Simulation summary

Crystal & Symmetry & Case & Theory & Remark & Result \\
\hline
SiBCP & P3m1 & carriers: electrons & a model fitted to full electron-phonon transport (PBEsol, on bands fitted to HSE06's) & - & best power factor with electrons, as a mean over directions, by a model fitted to full matrix elements 59 μW/(cm K²) \\
ordered MoTe$_{0.5}$Se$_{1.5}$ & P3m1, no. 156 & - & r²SCAN+rVV10 & - & electrons per atom (filled shells, Mo 4d) 5.3; band centre from the valence band top (filled shells, Mo 4d) -2.90 eV; electrons per atom (filled shells, Te 5s) 1.8; band centre from the valence band top (filled shells, Te 5s) -11.53 eV; electrons per atom (filled shells, Te 5p) 4.0; band centre from the valence band top (filled shells, Te 5p) -3.40 eV \\
Li$_{2}$InYSe$_{4}$ & P2/m, no. 10 & - & r²SCAN & without LO-TO splitting & highest zone-center phonon frequency 274 cm-1 \\
CaCu$_{4}$Ag$_{8}$ & I4/mmm, no. 139 & - & r²SCAN & - & resistivity times mean free path along worst axis 11.3 ×10⁻¹⁶ Ω m² \\
Heusler LiNi$_{2}$Ge & Fm$\bar{3}$m, no. 225 & (110) slab, no spin & r²SCAN & - & surface energy 1.18 J/m2 \\
La$_{2}$CuZnAs$_{2}$O$_{2}$ & P$\bar{4}$m2, no. 115 & - & r²SCAN & - & nearest neighbours (La–O) 2.37 Å; nearest neighbours (Cu–As) 2.51 Å; nearest neighbours (Zn–As) 2.51 Å \\
La$_{3}$ScMg$_{4}$ & P4/mmm, no. 123 & - & r²SCAN & - & nearest neighbours (Sc–Mg) 3.17 Å; nearest neighbours (La–Mg) 3.42 Å \\
hexagonal YInO$_{3}$ & P6$_{3}$cm, no. 185 & - & AMSET (on r²SCAN's bands) & - & mobility of holes in the photodiode 7.7 cm²/(V s) \\
Sr$_{3}$ZnPdO$_{6}$ & R$\bar{3}$c, no. 167 & V$_{Zn}$, in the growth that favours it most & r²SCAN with HSE06 band edges & - & formation energy with Fermi level at valence band top (charge +2) 3.26 eV; formation energy with Fermi level at valence band top (charge +1) 2.86 eV; formation energy with Fermi level at valence band top (charge -1) 3.85 eV; formation energy with Fermi level at valence band top (charge -2) 5.33 eV \\
Sm$_{4}$MgRh & F$\bar{4}$3m, no. 216 & - & r²SCAN & - & shear modulus 24.2 GPa; Young's modulus 63.0 GPa; Poisson ratio 0.30; density 7.14 g/cm³; hydrostatic bulk modulus 52.4 GPa; universal anisotropy index 0.01 \\
Ag$_{2}$CdPdCl$_{6}$ & P1, no. 1 & - & r²SCAN+rVV10 & - & electron mass (at 7° from [11−1]) 0.88 m_e; electron mass (at 19° from [1−10]) 1.5 m_e; electron mass (at 26° from [111]) 15 m_e \\
WZ AlAs & - & Al$_{As}$ & r²SCAN with HSE06 band edges & - & zero phonon line (electron capture at charge 0) 1.33 eV; relaxation energy (electron capture at charge 0) 0.23 eV; mean phonon energy (electron capture at charge 0) 36 meV; emission peak if radiative (electron capture at charge 0) 1.10 eV \\
Cs2WBr4Cl2 & C2/m, no. 12 & - & r²SCAN+U+rVV10 & - & energy above hull 25 meV/atom; density 4.80 g/cm³ \\
MgAg$_{2}$Cu & I4/mmm, no. 139 & +2.4% biaxial strain in the (110) plane & HSE12s & - & volume 17.1 Å³/atom \\
SrRh$_{6}$As$_{4}$ & P$\bar{6}$m2, no. 187 & (20$\bar{2}$1) slab & r²SCAN & - & surface energy 1.14 J/m2 \\
La8CoRh2Pt & P2/m & - & r²SCAN & - & states at Fermi level with spin-orbit coupling 0.79 per eV per atom; cohesive energy with spin-orbit coupling 4.75 eV/atom \\
La$_{2}$PdIn & P4/mmm, no. 123 & - & r²SCAN & - & reflectance (450 nm) 52 %; reflectance (550 nm) 55 %; reflectance (633 nm) 58 %; reflectance (650 nm) 57 % \\
CuNiGa$_{2}$S$_{4}$ & Pc, no. 7 & double counting: fixed, bands: pbesol, kelvin: 600 & PBEsol+DMFT at 600 K with a fixed double counting, paramagnetic & - & paramagnet's gap by DMFT 0.0 eV; mass enhancement by DMFT 2.90; electronic heat capacity coefficient γ by DMFT, per formula unit 15.9 mJ/(mol K²); paramagnet's largest lasting local moment along one axis by DMFT 0.53 μB; largest instantaneous local moment along one axis by DMFT 1.02 μB \\
Pd$_{2}$Si$_{3}$ & P6$_{3}$/mmc, no. 194 & - & r²SCAN & - & colour CIELAB (L*) 73; colour CIELAB (a*) 5; colour CIELAB (b*) -1; colour CIELAB (C*) 5 \\
BaY$_{2}$Mg$_{2}$C$_{3}$ & P1, no. 1 & - & r²SCAN & - & net magnetic moment 0.00 μB/atom \\
Zn$_{4}$V$_{2}$O$_{9}$ & P2$_{1}$, no. 4 & neutral v$_{Zn}$, site 2a at 0.28 0.7 0.39, Zn-rich & r²SCAN & - & change of net moment 0.0 μB \\
Sr$_{3}$Ga$_{2}$P$_{4}$ & C2/c, no. 15 & Fe$_{Ga}$ & r²SCAN with HSE06 band edges & - & emission width at 300 K (hole capture at charge -1) 0.27 eV \\
HfSnS2Te2 & Cm & neutral Sn vacancy (next to 2 S and 4 Te), 36-atom cell & GGA-PBEsol & - & density of states within about 0.4 eV of the Fermi level 0.305 states/eV per atom \\
FeScF$_{6}$ & R$\bar{3}$, no. 148 & - & r²SCAN+U & - & highest mode slope -11.2 cm-1/GPa; highest mode Gruneisen parameter -0.21; least Gruneisen parameter of modes from 50 cm-1 -0.21; bulk modulus 12 GPa \\